Simulation summary

Task: estimate the r2SCAN shifted to the HSE06 gap result for TaVCo2Sn2 [Pm].
Answer: theoretical energy difference ΔE (absorption onset minus band gap) 0.32 eV, threshold energy for direct absorption of 10 per micrometer 1.82 eV, 589 nm absorption coefficient due to k-conserving transitions 80 per μm and ideal solar cell efficiency η (thickness L = 0.5 μm, direct absorption) 23.7 %

Q: What does r²SCAN give for Pb2ZrTiO6 [I4mm]?
A: The volume is 14 A^3/atom.

Q: What does r²SCAN give for Cs2YBi [Cmcm]?
A: The volume is 63 A^3/atom.

Task: estimate the r2SCAN with HSE06 band edges result for a Li_Ca center in Ca2Zr3O8 [C2/m] (remark: further charges may be stable).
Answer: no-phonon line energy for electron trapping by the defect in charge state 0 4.19 eV, structural relaxation energy after a defect of charge 0 captures an electron 1.41 eV, mean phonon energy ħω for electron capture at q = 0 52 meV, Huang–Rhys factor S (lower bound, electron capture, q = 0) 27.2, configuration-coordinate crossing-point barrier for electron capture by the 0 charge state 1.36 eV and PL peak position for radiative electron capture by the 0 charge state 2.77 eV

Task: estimate the r2SCAN+rVV10 result for V2AlC (0001) (P63/mmc)/LaZn (110) (Pm-3m).
Answer: work of separation 3.13 J m-2, shortest interfacial contact distance 2.54 Å and work function of V2AlC minus that of LaZn 1.64 eV

Task: estimate the r²SCAN result for Ti6NiGa2 [P-62m].
Answer: d ln μ/d ln V of the magnetic moment μ 2.92 and K 127 GPa

Q: What does r2SCAN+U give for La2ZnMnO6 [C2/m]?
A: The volume is 12 A^3/atom.

Task: estimate the r2SCAN+SOC result for C11H12O5 [Cc].
Answer: valence-band spin splitting Δv 0.00 meV and CB spin splitting 0.00 meV